When Ag2Ga2Te3Se (space group C2, #5) is calculated with DFT (r2SCAN), the high-frequency dielectric constant ε∞ (r2SCAN) is 9.43. When SrCu2SiS4 (space group P3_121, #152) is calculated with DFT (r2SCAN), the high-frequency dielectric constant ε∞ (r2SCAN) is 6.14. We ran DFT (r2SCAN) on hafnon (hafnium orthosilicate) and found that its high-frequency dielectric constant ε∞ (r2SCAN) is 3.71. Experiment gives HfSiO4 (phase not stated) an electronic permittivity of 3.8. We ran DFT (r2SCAN) on Al2Ge4O11 (space group P-1, #2) and found that its high-frequency dielectric constant ε∞ (r2SCAN) is 2.78. When CsSrBi (space group P4/nmm, #129) is calculated with DFT (r2SCAN), the high-frequency dielectric constant ε∞ (r2SCAN) is 6.02. When LiZr2N3 (space group C2/c, #15) is calculated with DFT (r2SCAN), the high-frequency dielectric constant ε∞ (r2SCAN) is 8.93. When GaSiAs (space group Imm2) is calculated with DFT (r2SCAN), the high-frequency dielectric constant ε∞ (r2SCAN) is 11.87.